DFT results

Crystal & Space group & Case & Method & Remark & Result \\
\hline
ordered NiZr0.5Ti0.5 & Pm & periodic 1/1 multilayer & r2SCAN & - & calculated band gap 0.00 eV \\
HgCdTeS & R3m & electrons & r²SCAN with spin–orbit coupling & The undoped crystal's own electrons and holes change the coefficient by 10 μV/K or more up to 10¹⁹ per cm³ at 300 K, up to 10¹⁹ at 600 K and up to 10¹⁹ at 900 K, and the second set's often at heavier doping and lower temperature too. Those values hang on the gap, and on giving electrons and holes the same relaxation time. r2SCAN can close a real gap. HSE06 gives these bands a gap of 0.04 eV & highest power factor normalised by the relaxation time at room temperature 1.8 ×10¹⁰ W/(m K² s); highest power factor normalised by the relaxation time at 600 K 4.0 ×10¹⁰ W/(m K² s); highest power factor normalised by the relaxation time at 900 K 7.1 ×10¹⁰ W/(m K² s) \\
TiMo8 & C2/m & - & r2SCAN & - & heat of formation -0.09 eV per atom \\
NbRhAl & P63/mmc & - & r2SCAN & - & Fermi-level density of states 0.42 per eV per atom \\
PtSSe & R-3m & - & HSE06+D3(BJ) & - & volume 18.8 Å³ per atom \\
In4Sn3O12 & P1 & - & r2SCAN & - & electron Fröhlich coupling constant 1.22; electron polaron binding energy E_p 69 meV; electron polaron effective mass 0.25 m0; average LO phonon energy 56 meV \\
Na2Mn2S3 & C2/c & - & r2SCAN & - & largest site-resolved magnetic moment 4.07 μ_B; saturation magnetic polarisation J_s 0.00 T; E(lowest non-FM order) − E(FM) -211 meV per magnetic atom \\
NiCr2V3(PO4)6 & P1 & - & r²SCAN+U & - & C11 226 GPa; C12 114 GPa; C13 113 GPa; C22 236 GPa; C23 133 GPa; C33 247 GPa \\
Y5Re2O12 & C2/m & - & r2SCAN & - & distance to the convex hull 0.0 meV/atom; E_coh 6.86 eV per atom; calculated density 6.74 g/cc; formation enthalpy with spin-orbit coupling -3.176 eV per atom \\
MgTe & P63/m & - & r²SCAN+rVV10 & - & electric field gradient V_zz at Mg 0.41 ×10²¹ V/m²; asymmetry parameter of the electric field gradient at Mg 0.84; magnitude of C_Q(Mg) 1.97 MHz; maximum magnesium nuclear quadrupole resonance (NQR) frequency 0.534 MHz; electric field gradient V_zz at Te -6.62 ×10²¹ V/m²; asymmetry parameter of the electric field gradient at Te 0.65 \\
CdZn3Pb2O8 & R-3m & - & r2SCAN & - & heat of formation -1.23 eV per atom \\
Ti6NiTe2 & P-62m & - & r2SCAN & - & average QTAIM atomic volume of Ti 12.8 Å^3; average QTAIM atomic volume of Ni 21.3 Å^3; average QTAIM atomic volume of Te 29.0 Å^3 \\
BaRh5Sb2 & Immm & - & r2SCAN & - & lightness (L*) 82; CIE 1976 a* coordinate -1; color parameter b* 6; colour coordinate C* (CIELAB) 6 \\
La2Cu4GaAl & P-3m1 & - & r2SCAN & - & R at λ = 450 nm 47 %; R at λ = 550 nm 58 %; R at λ = 633 nm 61 %; R at λ = 650 nm 62 % \\
LaRhSn & P-62m & - & r2SCAN & - & interband ε_2 averaged over 800–2500 nm 22 \\
SrS3 & Aea2 & holes & r²SCAN with spin–orbit coupling & - & S (600 K, doping 1e+18 cm⁻³) 547 μV K⁻¹; S (600 K, doping 1e+19 cm⁻³) 350 μV K⁻¹; S (600 K, doping 1e+20 cm⁻³) 167 μV K⁻¹; S (600 K, doping 1e+21 cm⁻³) 51 μV K⁻¹ \\